{"formula": "Fm-3m LiI(110) on Aea2 Si2CN4(100)", "xc": "r²SCAN+rVV10 with HSE06 band edges", "ΔEv (LiI relative to Si2CN4) [eV]": 1.18, "ΔEc (LiI relative to Si2CN4) [eV]": 0.37}
{"formula": "tetragonal barium tungstate (001)/monoclinic zinc diarsenide (100) heterojunction", "xc": "r²SCAN+rVV10 with HSE06 band edges", "ΔEv (BaWO4 relative to ZnAs2) [eV]": -4.49, "ΔEc (BaWO4 relative to ZnAs2) [eV]": 0.85}
{"formula": "orthorhombic magnesium silicon nitride (010)/monoclinic AlGa3N4(010) [wurtzite (11-20)] heterojunction", "xc": "r²SCAN+rVV10 with HSE06 band edges", "ΔEv (MgSiN2 relative to AlGa3N4) [eV]": -0.718, "ΔEc (MgSiN2 relative to AlGa3N4) [eV]": 1.14}
{"formula": "P63/mmc LiNbO2(0001) on Fd-3m ZnGa2O4(111)", "xc": "r²SCAN+rVV10 with HSE06 band edges", "ΔEv (LiNbO2 relative to ZnGa2O4) [eV]": 3.04, "ΔEc (LiNbO2 relative to ZnGa2O4) [eV]": 0.981}
{"formula": "cubic beryllium selenide (100)/cubic calcium oxide (100) heterojunction", "xc": "r²SCAN+rVV10 with HSE06 band edges", "ΔEv (BeSe relative to CaO) [eV]": 2.03, "ΔEc (BeSe relative to CaO) [eV]": 0.0584}
{"formula": "P63/mmc InGaO3(0001) on P-3m1 Ho2O2Se(0001)", "xc": "r²SCAN+rVV10 with HSE06 band edges", "remark": "4f levels left out", "ΔEv (InGaO3 relative to Ho2O2Se) [eV]": -2.57, "ΔEc (InGaO3 relative to Ho2O2Se) [eV]": -2.23}
{"formula": "R-3c IrF3(01-12) on R-3m MgB9N(0001)", "xc": "r²SCAN+rVV10 with HSE06 band edges", "ΔEv (IrF3 relative to MgB9N) [eV]": 0.02, "ΔEc (IrF3 relative to MgB9N) [eV]": 0.90}
{"formula": "orthorhombic lanthanum gallate (100)/cubic germanium(110) heterojunction", "xc": "r²SCAN+rVV10 with HSE06 band edges", "ΔEv (LaGaO3 relative to Ge) [eV]": -4.72, "ΔEc (LaGaO3 relative to Ge) [eV]": 0.117}
{"formula": "trigonal SrZn2P2(0001)/rhombohedral thallium bismuth sulfide (0001) heterojunction", "xc": "r²SCAN+rVV10 with HSE06 band edges", "ΔEv (SrZn2P2 relative to TlBiS2) [eV]": -0.0816, "ΔEc (SrZn2P2 relative to TlBiS2) [eV]": 0.967}
{"formula": "rock-salt potassium fluoride (100)/mullite-type Bi2Al4O9(010) heterojunction", "xc": "r²SCAN+rVV10 with HSE06 band edges", "ΔEv (KF relative to Bi2Al4O9) [eV]": -1.72, "ΔEc (KF relative to Bi2Al4O9) [eV]": 2.82}
{"formula": "cubic copper(I) chloride (110)/orthorhombic aluminum tetraoxycarbide (110) heterojunction", "xc": "r²SCAN+rVV10 with HSE06 band edges", "ΔEv (CuCl relative to Al4CO4) [eV]": 1.46, "ΔEc (CuCl relative to Al4CO4) [eV]": -1.39}
{"formula": "chalcopyrite copper indium telluride (001)/cubic gallium antimonide (100) heterojunction, coincidence cell 2", "xc": "r²SCAN+rVV10", "remark": "not checked against measurements", "ΔEv (CuInTe2 relative to GaSb) [eV]": 0.12, "ΔEc (CuInTe2 relative to GaSb) [eV]": 0.11}
{"formula": "P42/mnm MgTa2O6(100) on P4/nmm PbBrF(001)", "xc": "r²SCAN+rVV10 with HSE06 band edges", "ΔEv (MgTa2O6 relative to PbBrF) [eV]": -0.98}
{"formula": "zircon-type calcium chromate (101)/monoclinic gallium oxide (100) heterojunction", "xc": "r²SCAN+rVV10 with HSE06 band edges", "ΔEv (CaCrO4 relative to Ga2O3) [eV]": 0.17, "ΔEc (CaCrO4 relative to Ga2O3) [eV]": -0.44}
{"formula": "P4mm PbTiO3(100) on I4mm BaSrTi2O6(110) [perovskite (100)]", "xc": "r²SCAN+rVV10 with HSE06 band edges", "ΔEv (PbTiO3 relative to BaSrTi2O6) [eV]": 0.80, "ΔEc (PbTiO3 relative to BaSrTi2O6) [eV]": 0.36}
{"formula": "cubic gallium arsenide (110)/cubic zinc selenide (110) heterojunction", "xc": "HSE06 hybrid DFT", "ΔEv (GaAs relative to ZnSe) [eV]": 1.02, "measured": "the interface of GaAs with ZnSe: valence band offset 1 eV (GaAs's edge is the higher, approximate)"}
{"formula": "R-3m SrCeN2(10-14) on I4/mmm Ba4As2O(001)", "xc": "r²SCAN+rVV10 with HSE06 band edges", "ΔEv (SrCeN2 relative to Ba4As2O) [eV]": -0.51, "ΔEc (SrCeN2 relative to Ba4As2O) [eV]": 0.33}
{"formula": "tetragonal lanthanum oxyfluoride (100)/rhombohedral RbLaO2(10-14) heterojunction", "xc": "r²SCAN+rVV10 with HSE06 band edges", "ΔEv (LaOF relative to RbLaO2) [eV]": -0.488, "ΔEc (LaOF relative to RbLaO2) [eV]": 1.16}
{"formula": "olivine-type beryllium aluminate (101)/orthorhombic Sr2Sn(100) heterojunction", "xc": "r²SCAN+rVV10 with HSE06 band edges", "ΔEv (BeAl2O4 relative to Sr2Sn) [eV]": -5.06, "ΔEc (BeAl2O4 relative to Sr2Sn) [eV]": 2.82}
{"formula": "Cmc21 Si2N2O(110) on F-43m AlP(110)", "xc": "r²SCAN+rVV10 with HSE06 band edges", "ΔEv (Si2N2O relative to AlP) [eV]": -1.33, "ΔEc (Si2N2O relative to AlP) [eV]": 3.06}
{"formula": "P63mc BeO(0001)A on Pnma LaRhO3(110)", "xc": "r²SCAN+rVV10 with HSE06 band edges", "ΔEv (BeO relative to LaRhO3) [eV]": -2.68, "ΔEc (BeO relative to LaRhO3) [eV]": 4.77}
{"formula": "rhombohedral barium hexafluorotitanate (11-20)/tetragonal copper gallium sulfide (101) heterojunction", "xc": "r²SCAN+rVV10 with HSE06 band edges", "ΔEv (BaTiF6 relative to CuGaS2) [eV]": -5.52, "ΔEc (BaTiF6 relative to CuGaS2) [eV]": -1.06}
{"formula": "cubic copper(I) bromide (100)/tetragonal Ga2AsP(001) [zincblende (100)] heterojunction, coincidence cell 4", "xc": "r²SCAN+rVV10 with HSE06 band edges", "remark": "not checked against measurements", "ΔEv (CuBr relative to Ga2AsP) [eV]": 0.05, "ΔEc (CuBr relative to Ga2AsP) [eV]": 0.48}
{"formula": "trigonal tin disulfide (0001)/cubic CsHgF3(100) heterojunction", "xc": "r²SCAN+rVV10 with HSE06 band edges", "ΔEv (SnS2 relative to CsHgF3) [eV]": -1.02, "ΔEc (SnS2 relative to CsHgF3) [eV]": -1.07}
{"formula": "Fm-3m NaCl(100) on P4/nmm Bi2OS2(001), fit 2", "xc": "r²SCAN+rVV10 with HSE06 band edges", "ΔEv (NaCl relative to Bi2OS2) [eV]": -2.06, "ΔEc (NaCl relative to Bi2OS2) [eV]": 3.69}
{"formula": "P4/nmm LaOCl(001) on P41212 SiO2(100)", "xc": "r²SCAN+rVV10 with HSE06 band edges", "ΔEv (LaOCl relative to SiO2) [eV]": 1.13, "ΔEc (LaOCl relative to SiO2) [eV]": -0.82}
{"formula": "β-K2SO4(010)/cubic barium zirconate (110) heterojunction", "xc": "r²SCAN+rVV10 with HSE06 band edges", "ΔEv (K2SO4 relative to BaZrO3) [eV]": -1.22, "ΔEc (K2SO4 relative to BaZrO3) [eV]": 1.68}
{"formula": "orthorhombic aluminum tantalate (010)/orthorhombic SrCaSi(100) heterojunction", "xc": "r²SCAN+rVV10 with HSE06 band edges", "ΔEv (AlTaO4 relative to SrCaSi) [eV]": -4.23, "ΔEc (AlTaO4 relative to SrCaSi) [eV]": -0.08}
{"formula": "Amm2 BaTiO3(100) on F-43m YNiSb(100)", "xc": "r²SCAN+rVV10 with HSE06 band edges", "ΔEv (BaTiO3 relative to YNiSb) [eV]": -3.46, "ΔEc (BaTiO3 relative to YNiSb) [eV]": -0.34}
{"formula": "tetragonal strontium tungstate (112)/monoclinic lanthanum niobate (22-1) heterojunction, coincidence cell 2", "xc": "r²SCAN+rVV10 with HSE06 band edges", "ΔEv (SrWO4 relative to LaNbO4) [eV]": -0.705, "ΔEc (SrWO4 relative to LaNbO4) [eV]": -0.0168}
{"formula": "cubic calcium telluride (100)/trigonal hafnium disulfide (0001) heterojunction", "xc": "r²SCAN+rVV10 with HSE06 band edges", "ΔEv (CaTe relative to HfS2) [eV]": 1.84, "ΔEc (CaTe relative to HfS2) [eV]": 2.02}
{"formula": "orthorhombic Sr2Sn(001)/rhombohedral Ba3As2O8(01-12) heterojunction", "xc": "r²SCAN+rVV10 with HSE06 band edges", "ΔEv (Sr2Sn relative to Ba3As2O8) [eV]": 5.33, "ΔEc (Sr2Sn relative to Ba3As2O8) [eV]": -0.407}